Simulation summary

Pt2BrCl [R3m]
functional: r²SCAN + SOC
valence-band spin splitting Δ_v: 13 meV
valence-band spin-splitting coefficient α: 0.37 eV Å
conduction band spin-splitting energy: 36 meV

LaTaO4 [I41/a]
functional: r²SCAN + SOC
valence-band spin splitting Δ_v: 0.00 meV
valence-band spin-splitting coefficient α: 0.00 eV Å
conduction band spin-splitting energy: 0.00 meV
spin-splitting coefficient α_CB: 0.00 eV Å

Pt3Rb2Te4 [Fmmm]
functional: r²SCAN + SOC
valence-band spin splitting Δ_v: 0.00 meV
valence-band spin-splitting coefficient α: 0.00 eV Å
conduction band spin-splitting energy: 0.00 meV
spin-splitting coefficient α_CB: 0.00 eV Å

wolframite-type MgMoO4 [P2/c]
functional: r²SCAN + SOC
valence-band spin splitting Δ_v: 0.00 meV
valence-band spin-splitting coefficient α: 0.00 eV Å
conduction band spin-splitting energy: 0.00 meV
spin-splitting coefficient α_CB: 0.00 eV Å

PtSnTe [P213]
functional: r²SCAN + SOC
valence-band spin splitting Δ_v: 53 meV
conduction band spin-splitting energy: 27 meV

C10H10Cl6N2O2U [P-1]
functional: r²SCAN + SOC
valence-band spin splitting Δ_v: 0.00 meV
valence-band spin-splitting coefficient α: 0.00 eV Å
conduction band spin-splitting energy: 0.00 meV
spin-splitting coefficient α_CB: 0.00 eV Å

C10H8N2O2S [P-1]
functional: r²SCAN + SOC
valence-band spin splitting Δ_v: 0.00 meV
valence-band spin-splitting coefficient α: 0.00 eV Å
conduction band spin-splitting energy: 0.00 meV
spin-splitting coefficient α_CB: 0.00 eV Å

UTl2F8 [I4/mmm]
functional: r²SCAN + SOC
valence-band spin splitting Δ_v: 0.00 meV
valence-band spin-splitting coefficient α: 0.00 eV Å
conduction band spin-splitting energy: 0.00 meV
spin-splitting coefficient α_CB: 0.00 eV Å

IrAsCl2 [P3m1]
functional: r²SCAN + SOC
valence-band spin splitting Δ_v: 75 meV
conduction band spin-splitting energy: 72 meV

SiO2 [Pmmn]
functional: r²SCAN + SOC
valence-band spin splitting Δ_v: 0.00 meV
valence-band spin-splitting coefficient α: 0.00 eV Å
conduction band spin-splitting energy: 0.00 meV
spin-splitting coefficient α_CB: 0.00 eV Å

Nb4Ti4Ba3O21 [C2/c]
functional: r²SCAN + SOC
valence-band spin splitting Δ_v: 0.00 meV
valence-band spin-splitting coefficient α: 0.00 eV Å
conduction band spin-splitting energy: 0.00 meV
spin-splitting coefficient α_CB: 0.00 eV Å

Sr3SiH2 [Cmcm]
functional: r²SCAN + SOC
valence-band spin splitting Δ_v: 0.00 meV
valence-band spin-splitting coefficient α: 0.00 eV Å
conduction band spin-splitting energy: 0.00 meV
spin-splitting coefficient α_CB: 0.00 eV Å

RuGa2Br8 [C2/m]
functional: r²SCAN + SOC
valence-band spin splitting Δ_v: 0.00 meV
valence-band spin-splitting coefficient α: 0.00 eV Å
conduction band spin-splitting energy: 0.00 meV
spin-splitting coefficient α_CB: 0.00 eV Å

ScRb3O3 [C2/m]
functional: r²SCAN + SOC
valence-band spin splitting Δ_v: 0.00 meV
valence-band spin-splitting coefficient α: 0.00 eV Å
conduction band spin-splitting energy: 0.00 meV
spin-splitting coefficient α_CB: 0.00 eV Å

NpAcBaN4 [I4mm]
functional: r²SCAN + SOC
valence-band spin splitting Δ_v: 39 meV
conduction band spin-splitting energy: 13 meV
spin-splitting coefficient α_CB: 0.17 eV Å

InNaCs2Br4 [P2/m]
functional: r²SCAN + SOC
valence-band spin splitting Δ_v: 0.00 meV
valence-band spin-splitting coefficient α: 0.00 eV Å
conduction band spin-splitting energy: 0.00 meV
spin-splitting coefficient α_CB: 0.00 eV Å